Computed values

According to r²SCAN, Ag₃Au₂In (space group C2/c) has a bare intraband plasma frequency ħω_p of 6.69 eV, a minimum Drude plasma frequency over polarization directions of 6.43 eV, a −ε_1/ε_2 at 633 nm of 1.4, an α_s (opaque sample) of 22 %, a T_lum (film thickness 10 nm) of 36 % and a spectral extent of optical hyperbolicity of 0.00 eV. At the r²SCAN level, Sc₃Co₂Cu (space group P4/mmm) shows a bare intraband plasma frequency ħω_p of 4.72 eV, a minimum Drude plasma frequency over polarization directions of 4.42 eV, an energy of the lowest plasmon mode of 13.56 eV, an α_s (opaque sample) of 48 %, a T_lum (film thickness 10 nm) of 32 % and a spectral extent of optical hyperbolicity of 0.00 eV. At the r²SCAN level, LaNi4Pd (space group Cmmm) shows a bare intraband plasma frequency ħω_p of 3.95 eV, a minimum Drude plasma frequency over polarization directions of 3.38 eV, an energy of the lowest plasmon mode of 8.48 eV, a −ε_1/ε_2 at 633 nm of 0.18, an α_s (opaque sample) of 39 % and a T_lum (film thickness 10 nm) of 21 %. According to r²SCAN, iridium trioxide (space group R3̄c) has a bare intraband plasma frequency ħω_p of 3.71 eV, a minimum Drude plasma frequency over polarization directions of 3.42 eV, an energy of the lowest plasmon mode of 3.45 eV, a width of the transparent window on the high-energy side of the plasmon of 0.00 eV, a −ε_1/ε_2 at 633 nm of 0.06 and an α_s (opaque sample) of 41 %. At the r²SCAN level, CaY₆S₈ (space group Fm3̄m) shows a bare intraband plasma frequency ħω_p of 4.72 eV, an energy of the lowest plasmon mode of 2.19 eV, a width of the transparent window on the high-energy side of the plasmon of 1.47 eV, a −ε_1/ε_2 at 633 nm of 1.3, an α_s (opaque sample) of 46 % and a T_lum (film thickness 10 nm) of 89 %. At the r2SCAN+rVV10 level, CaLa₄Te₅ (space group I4/mmm) shows a bare intraband plasma frequency ħω_p of 3.95 eV, a minimum Drude plasma frequency over polarization directions of 2.80 eV, an energy of the lowest plasmon mode of 10.40 eV, an α_s (opaque sample) of 57 %, a T_lum (film thickness 10 nm) of 75 % and a spectral extent of optical hyperbolicity of 0.00 eV. At the r²SCAN level, La₃Ru₈P₈ (space group P4/mmm) shows a bare intraband plasma frequency ħω_p of 2.94 eV, an energy of the lowest plasmon mode of 17.22 eV, an α_s (opaque sample) of 51 %, a T_lum (film thickness 10 nm) of 28 %, a spectral extent of optical hyperbolicity of 0.00 eV and an avg. Im ε_inter for λ from 800 to 2500 nm of 21. At the r²SCAN level, Ti₄AuGeC₂ (space group P6̄m2) shows a bare intraband plasma frequency ħω_p of 3.11 eV, a minimum Drude plasma frequency over polarization directions of 2.70 eV, an energy of the lowest plasmon mode of 15.65 eV, an α_s (opaque sample) of 44 %, a T_lum (film thickness 10 nm) of 24 % and a spectral extent of optical hyperbolicity of 0.00 eV. At the r²SCAN level, CaY (space group R3̄m) shows a bare intraband plasma frequency ħω_p of 2.42 eV, a minimum Drude plasma frequency over polarization directions of 2.16 eV, an energy of the lowest plasmon mode of 10.28 eV, a −ε_1/ε_2 at 633 nm of 0.60, an α_s (opaque sample) of 41 % and a T_lum (film thickness 10 nm) of 38 %. At the r²SCAN level, Ca₂IrPt₃Ge₄ (space group P4̄m2) shows a bare intraband plasma frequency ħω_p of 4.39 eV, a minimum Drude plasma frequency over polarization directions of 2.31 eV, an energy of the lowest plasmon mode of 15.09 eV, a −ε_1/ε_2 at 633 nm of 0.36, an α_s (opaque sample) of 39 % and a T_lum (film thickness 10 nm) of 30 %. According to r²SCAN, Ru₂Al₉ (space group P2₁/c) has a bare intraband plasma frequency ħω_p of 3.34 eV, a minimum Drude plasma frequency over polarization directions of 2.62 eV, an energy of the lowest plasmon mode of 17.80 eV, an α_s (opaque sample) of 45 %, a T_lum (film thickness 10 nm) of 21 % and a spectral extent of optical hyperbolicity of 0.00 eV. At the r²SCAN level, V₂Ni₆Rh (space group C2/m) shows a bare intraband plasma frequency ħω_p of 2.90 eV, a minimum Drude plasma frequency over polarization directions of 2.68 eV, an energy of the lowest plasmon mode of 11.21 eV, a −ε_1/ε_2 at 633 nm of 0.15, an α_s (opaque sample) of 31 % and a T_lum (film thickness 10 nm) of 9 %. At the r2SCAN+rVV10 level, La2RuSe (space group P4mm) shows a bare intraband plasma frequency ħω_p of 2.11 eV, a minimum Drude plasma frequency over polarization directions of 1.83 eV, an energy of the lowest plasmon mode of 10.65 eV, a −ε_1/ε_2 at 633 nm of 0.07, an α_s (opaque sample) of 54 % and a T_lum (film thickness 10 nm) of 45 %. At the r²SCAN level, NbRh₃Zn₂ (space group Cmmm) shows a bare intraband plasma frequency ħω_p of 2.41 eV, a minimum Drude plasma frequency over polarization directions of 2.02 eV, an energy of the lowest plasmon mode of 13.58 eV, an α_s (opaque sample) of 46 %, a T_lum (film thickness 10 nm) of 19 % and a spectral extent of optical hyperbolicity of 0.00 eV. At the r²SCAN level, ZrTaMn₄ (space group R3m) shows a bare intraband plasma frequency ħω_p of 3.05 eV, a minimum Drude plasma frequency over polarization directions of 2.89 eV, an energy of the lowest plasmon mode of 8.77 eV, an α_s (opaque sample) of 43 %, a T_lum (film thickness 10 nm) of 19 % and a spectral extent of optical hyperbolicity of 0.00 eV. According to r²SCAN, CaPdPtAl2 (space group P4/nmm) has a bare intraband plasma frequency ħω_p of 4.85 eV, a minimum Drude plasma frequency over polarization directions of 3.98 eV, an energy of the lowest plasmon mode of 11.38 eV, a −ε_1/ε_2 at 633 nm of 1.2, an α_s (opaque sample) of 28 % and a T_lum (film thickness 10 nm) of 38 %. According to r²SCAN, Nb3Mo2Rh (space group Cmmm) has a bare intraband plasma frequency ħω_p of 3.49 eV, a minimum Drude plasma frequency over polarization directions of 3.30 eV, an energy of the lowest plasmon mode of 11.65 eV, a −ε_1/ε_2 at 633 nm of 0.31, an α_s (opaque sample) of 33 % and a T_lum (film thickness 10 nm) of 12 %. At the r²SCAN level, SrV2As2 (space group I4/mmm) shows a bare intraband plasma frequency ħω_p of 2.93 eV, a minimum Drude plasma frequency over polarization directions of 1.86 eV, an energy of the lowest plasmon mode of 15.71 eV, an α_s (opaque sample) of 60 %, a T_lum (film thickness 10 nm) of 46 % and a spectral extent of optical hyperbolicity of 0.00 eV. At the r²SCAN level, NbRu2Zn (space group P4/mmm) shows a bare intraband plasma frequency ħω_p of 4.82 eV, a minimum Drude plasma frequency over polarization directions of 3.65 eV, an energy of the lowest plasmon mode of 12.82 eV, an α_s (opaque sample) of 44 %, a T_lum (film thickness 10 nm) of 13 % and a spectral extent of optical hyperbolicity of 0.00 eV. At the r²SCAN level, CaCu₂P₂ (space group P4/nmm) shows a bare intraband plasma frequency ħω_p of 4.59 eV, a minimum Drude plasma frequency over polarization directions of 2.36 eV, an energy of the lowest plasmon mode of 16.75 eV, an α_s (opaque sample) of 50 %, a T_lum (film thickness 10 nm) of 50 % and a spectral extent of optical hyperbolicity of 0.66 eV. According to r²SCAN, TiTa₃Ge₂C₂ (space group P3m1) has a bare intraband plasma frequency ħω_p of 4.60 eV, a minimum Drude plasma frequency over polarization directions of 3.66 eV, an energy of the lowest plasmon mode of 21.55 eV, an α_s (opaque sample) of 42 %, a T_lum (film thickness 10 nm) of 26 % and a spectral extent of optical hyperbolicity of 0.00 eV. At the r²SCAN level, Sr2Pd3AuSb4 (space group P-4m2) shows a bare intraband plasma frequency ħω_p of 4.20 eV, a minimum Drude plasma frequency over polarization directions of 3.56 eV, an energy of the lowest plasmon mode of 13.34 eV, a −ε_1/ε_2 at 633 nm of 0.53, an α_s (opaque sample) of 42 % and a T_lum (film thickness 10 nm) of 49 %. At the r²SCAN level, CaAu4Al8Si (space group I4/mmm) shows a bare intraband plasma frequency ħω_p of 4.43 eV, a minimum Drude plasma frequency over polarization directions of 3.05 eV, an energy of the lowest plasmon mode of 15.32 eV, an α_s (opaque sample) of 38 %, a T_lum (film thickness 10 nm) of 43 % and a spectral extent of optical hyperbolicity of 0.00 eV. At the r²SCAN level, Cu₂MnSn (space group Fm3̄m) shows a bare intraband plasma frequency ħω_p of 6.40 eV, an energy of the lowest plasmon mode of 13.71 eV, a −ε_1/ε_2 at 633 nm of 0.03, an α_s (opaque sample) of 40 %, a T_lum (film thickness 10 nm) of 21 % and an avg. Im ε_inter for λ from 800 to 2500 nm of 11.